Computed values

Task: estimate the r2SCAN+rVV10 result for Cs2Sb2Se5 (space group P-1, no. 2).
Answer: absolute value of eQV_zz/h at the antimony nucleus 258 MHz and maximum antimony nuclear quadrupole resonance (NQR) frequency 74.7 MHz

Task: estimate the r²SCAN result for MnCo2Al4 (space group R-3m, no. 166).
Answer: absolute value of eQV_zz/h at the cobalt nucleus 10.8 MHz and maximum cobalt nuclear quadrupole resonance (NQR) frequency 2.31 MHz

Task: estimate the r2SCAN+rVV10 result for C32H32ClN4O4Ru2 (space group I-4).
Answer: absolute value of eQV_zz/h at the ruthenium nucleus 159 MHz, maximum ruthenium nuclear quadrupole resonance (NQR) frequency 47.3 MHz, oxygen electric field gradient (Vzz) 10.8 ×10²¹ V/m², EFG asymmetry parameter η at the O site 0.54, absolute value of eQV_zz/h at the oxygen nucleus 6.68 MHz and maximum oxygen nuclear quadrupole resonance (NQR) frequency 1.91 MHz

Q: What does r2SCAN+rVV10 give for SrLaSeS (space group R3m, no. 160)?
A: The absolute value of eQV_zz/h at the sulfur nucleus is 0.406 MHz and the maximum sulfur nuclear quadrupole resonance (NQR) frequency is 0.203 MHz.

Task: estimate the r²SCAN result for La2Pt3Zn4In (space group P-4m2).
Answer: absolute value of eQV_zz/h at the indium nucleus 107 MHz and maximum indium nuclear quadrupole resonance (NQR) frequency 17.8 MHz

Q: What does r2SCAN+rVV10 give for BaLaCl5 (space group C2/c)?
A: The absolute value of eQV_zz/h at the lanthanum nucleus is 39.6 MHz and the maximum lanthanum nuclear quadrupole resonance (NQR) frequency is 8.31 MHz.

Task: estimate the r²SCAN result for Zr2TiZnN (space group P4/mmm).
Answer: absolute value of eQV_zz/h at the titanium nucleus 68.9 MHz, maximum titanium nuclear quadrupole resonance (NQR) frequency 14.8 MHz, zinc electric field gradient (Vzz) -1.55 ×10²¹ V/m², EFG asymmetry parameter η at the Zn site 0.00, absolute value of eQV_zz/h at the zinc nucleus 4.56 MHz and maximum zinc nuclear quadrupole resonance (NQR) frequency 1.37 MHz

Q: What does r²SCAN give for BaNiAl (space group P213)?
A: The absolute value of eQV_zz/h at the nickel nucleus is 15.7 MHz, the maximum nickel nuclear quadrupole resonance (NQR) frequency is 7.84 MHz, the aluminum electric field gradient (Vzz) is 3.40 ×10²¹ V/m², the EFG asymmetry parameter η at the Al site is 0.00, the absolute value of eQV_zz/h at the aluminum nucleus is 12.1 MHz and the maximum aluminum nuclear quadrupole resonance (NQR) frequency is 3.62 MHz.

Q: What does r2SCAN+rVV10 give for Rb3LaCl6 (space group R-3, no. 148)?
A: The absolute value of eQV_zz/h at the chlorine nucleus is 3.23 MHz and the maximum chlorine nuclear quadrupole resonance (NQR) frequency is 1.66 MHz.

Q: What does r²SCAN give for CaNi2Cu10 (space group Fmmm)?
A: The absolute value of eQV_zz/h at the nickel nucleus is 7.30 MHz and the maximum nickel nuclear quadrupole resonance (NQR) frequency is 3.99 MHz.

Task: estimate the r²SCAN result for MnScN2 (space group C2/m, no. 12).
Answer: absolute value of eQV_zz/h at the scandium nucleus 8.65 MHz, maximum scandium nuclear quadrupole resonance (NQR) frequency 1.78 MHz, nitrogen electric field gradient (Vzz) -0.22 ×10²¹ V/m², EFG asymmetry parameter η at the N site 0.41, absolute value of eQV_zz/h at the nitrogen nucleus 0.108 MHz and maximum nitrogen nuclear quadrupole resonance (NQR) frequency 0.092 MHz

Q: What does r²SCAN give for Ir2MnAl (space group P4/mmm, no. 123)?
A: The absolute value of eQV_zz/h at the aluminum nucleus is 1.63 MHz and the maximum aluminum nuclear quadrupole resonance (NQR) frequency is 0.488 MHz.